Calculated properties

When trigonal NdCrTeO₆ (space group P3̄1c, #163) is calculated with r²SCAN+U, the net magnetisation without the 4f contribution is 0.00 μB per formula unit.